r2SCAN gives PbHgMo₂S₄ [P3̄m1] a total magnetic moment of 0.00 μB/formula unit.
r2SCAN predicts that Ti₆Ga₂Al [P6₃/mmc] has a total magnetic moment of 0.00 μB/formula unit.
r2SCAN gives ScNi₂As₂ [P4/nmm] a total magnetic moment of 0.00 μB/formula unit.
r2SCAN predicts that B19 MoRh has a total magnetic moment of 0.00 μB/formula unit.
r2SCAN gives Mg₃Ta₆O₁₁ [P3̄m1] a total magnetic moment of 0.00 μB/formula unit.
r2SCAN+U+rVV10 gives TiIrF₅ [P1̄] a total magnetic moment of 0.00 μB/formula unit.
r2SCAN+rVV10 predicts that BaBeSi [P63/mmc] has a total magnetic moment of 0.00 μB/formula unit.
PBE predicts that VWMo₂S₈ [P3m1] (remark: another spin order may be lower) has a total magnetic moment of 0.83 μB/formula unit.
PBE0 gives beryllium aluminum oxide [P3̄m1] a total magnetic moment of 0.00 μB/formula unit.
LDA predicts that AgMn₂GaTe₄ [I4̄2m] has a total magnetic moment of 0.00 μB/formula unit.
r2SCAN predicts that AgSb2 [C2/c] has a total magnetic moment of 0.00 μB/formula unit.
r2SCAN gives YSi₅ [P3] a total magnetic moment of 0.00 μB/formula unit.
r2SCAN gives Ba₂PdAu [P2₁/m] a total magnetic moment of 0.00 μB/formula unit.
r2SCAN predicts that tetrapalladium sulfide [Cmcm] has a total magnetic moment of 0.00 μB/formula unit.
r2SCAN gives FeCo₂Ga₄ [R3̄m] (remark: the magnetic order is undecided) a total magnetic moment of 0.00 μB/formula unit.
r2SCAN predicts that Li2Si4O9 [P21/c] has a total magnetic moment of 0.00 μB/formula unit.
r2SCAN gives BeSiS₃ [P4₂/mnm] a total magnetic moment of 0.00 μB/formula unit.
r2SCAN predicts that Cu₈In₆RhSnO₁₆ [P1̄] (remark: the magnetic order is undecided) has a total magnetic moment of 0.00 μB/formula unit.
PBE gives potarite (PdHg) a total magnetic moment of 0.00 μB/formula unit.
r2SCAN gives KZn4As2P [P4/mmm] a total magnetic moment of 0.00 μB/formula unit.
r2SCAN+rVV10 gives Sc3Pd4Ge4 [Immm] a total magnetic moment of 0.00 μB/formula unit.
PBEsol gives CoNi₂In₃ [P4/mmm] (remark: another spin order may be lower) a total magnetic moment of 0.54 μB/formula unit.
r2SCAN gives Cs2CdGeI6 [Pm] a total magnetic moment of 0.00 μB/formula unit.
PBEsol gives NaNdO₂ [R3̄m] (remark: other calculations of this phase find no net moment) a total magnetic moment of 3.0 μB/formula unit.
PBEsol predicts that Sr₂ZrMnO₆ [P4/mmm] (remark: another spin order may be lower) has a total magnetic moment of 3.0 μB/formula unit.
r2SCAN predicts that europium diselenide [I4/mcm] has a total magnetic moment of 7.00 μB/formula unit.
PBEsol predicts that Pd₂PtNi₅ [Cmmm] (remark: another spin order may be lower) has a total magnetic moment of 4.44 μB/formula unit.
r2SCAN+rVV10 gives cerium arsenide [Fm3̄m] a total magnetic moment of 0.9 μB/formula unit.
PBEsol predicts that RhAg₃Pd₂ [P4/mmm] (remark: another spin order may be lower) has a total magnetic moment of 0.70 μB/formula unit.
vdW-DF3-opt2 predicts that LiSn₂P₂ [R3̄m] has a total magnetic moment of 0.00 μB/formula unit.
r2SCANh gives La₄MgW₈O₂₇ [P3̄c1] a total magnetic moment of 0.00 μB/formula unit.
r2SCAN+U predicts that Rb₂U₃PuO₁₂ [R3̄m] has a total magnetic moment of 4.00 μB/formula unit.